Calculated properties

[DFT-HSE06] silver scandium titanium sulfide Ag2ScTi2S6 [P-31m, trigonal]: calculated electronic band gap = 0.50 eV
[DFT-HSE06] intermetallic Ca2PdZn2 [Immm, orthorhombic]: calculated electronic band gap = 0.00 eV
[sX-LDA] InSbTe2Se [P21/m, monoclinic] (remark: doubtful: the gap is so narrow that the bands may be crossed or inverted): calculated electronic band gap = 0.13 eV
[r2SCAN+rVV10] C36H30Cl4O2P2Ti [P-1, triclinic]: calculated electronic band gap = 2.67 eV
[DFT-r2SCAN] rhodium zirconium oxide Rh2Zr2O7 [Fd-3m, cubic]: calculated electronic band gap = 1.41 eV
[N12-SX] MgYScPt2 [I-4m2], +1.5% biaxial strain in the (001) plane: calculated electronic band gap = 0.00 eV
[DFT (LDA)] Pb3Ge2Sn [I-4m2]: calculated electronic band gap = 0.00 eV
[DFT-HSE06] Ni0.75Fe0.25WO4 [P2/c], random alloy: calculated electronic band gap = 2.05 eV
[r2SCAN+U] rubidium silver plutonium chloride RbAgPuCl6 [P-31c, trigonal]: calculated electronic band gap = 0.73 eV
[GW (G₀W₀@r2SCAN)] TiCl2 [P63/mmc]: calculated electronic band gap = 1.33 eV
[TM] titanium selenide TiSe [Pnma, orthorhombic], -0.8% strain applied along the [001] axis: calculated electronic band gap = 0.00 eV
[DFT-r2SCAN] CH2ClF [P21, monoclinic], P = 2 GPa: calculated electronic band gap = 6.83 eV
[RS-DDH] silver indium gallium oxide Ag3InGa2O6 [C2/m, monoclinic]: calculated electronic band gap = 2.09 eV
[DFT-HSE06] cobalt zinc germanide Co2ZnGe2 [Pmmn, orthorhombic]: calculated electronic band gap = 0.00 eV
[DFT-HSE06] Ba4SrFe3O12 [Im-3m]: calculated electronic band gap = 0.00 eV
[DFT-HSE06] bismuth magnesium aluminum telluride BiMg2AlTe2 [P3m1, trigonal]: calculated electronic band gap = 1.19 eV